Simulation summary

We ran r2SCAN+rVV10 on monoclinic NiHfS3 (C2/m, monoclinic) and found that its maximum magnetic moment on an individual atom is 1.10 μB, its saturation magnetic polarisation Js is 0.00 T, its abs(P(EF)) is 0.00 % and its E(lowest non-FM order) − E(FM) is -10 meV per magnetic atom. We ran DFT (r2SCAN) on tetragonal Ni3Zn (I4/mmm, tetragonal) and found that its maximum magnetic moment on an individual atom is 0.72 μB, its saturation magnetic polarisation Js is 0.41 T, its abs(P(EF)) is 62 % and its E(lowest non-FM order) − E(FM) is 36 meV per magnetic atom. We ran DFT (r2SCAN) on orthorhombic NiSc2S4 (Imma, orthorhombic) and found that its maximum magnetic moment on an individual atom is 1.47 μB and its saturation magnetic polarisation Js is 0.00 T. When orthorhombic Fe2CoB2 (Cmmm, orthorhombic) is calculated with DFT (r2SCAN), the maximum magnetic moment on an individual atom is 2.42 μB, the saturation magnetic polarisation Js is 1.73 T, the abs(P(EF)) is 47 % and the E(lowest non-FM order) − E(FM) is 10 meV per magnetic atom. We ran DFT (r2SCAN) on cubic Sr2Os2O7 (Fd-3m, cubic) and found that its maximum magnetic moment on an individual atom is 1.11 μB, its saturation magnetic polarisation Js is 0.00 T and its E(lowest non-FM order) − E(FM) is -220 meV per magnetic atom. When tetragonal Li2VF6 (P42/mnm, tetragonal) is calculated with r2SCAN+U (remark: the magnetic order is undecided), the maximum magnetic moment on an individual atom is 0.78 μB, the saturation magnetic polarisation Js is 0.13 T and the E(lowest non-FM order) − E(FM) is 0.0 meV per magnetic atom. When BaCo2O4 (I41/a) is calculated with DFT (r2SCAN), the maximum magnetic moment on an individual atom is 1.67 μB, the saturation magnetic polarisation Js is 0.00 T and the E(lowest non-FM order) − E(FM) is -23 meV per magnetic atom. We ran r2SCAN+rVV10 on triclinic CuMnOSe (P-1, triclinic) (remark: the magnetic order is undecided) and found that its maximum magnetic moment on an individual atom is 3.92 μB, its saturation magnetic polarisation Js is 0.00 T, its abs(P(EF)) is 0.00 % and its E(lowest non-FM order) − E(FM) is -67 meV per magnetic atom.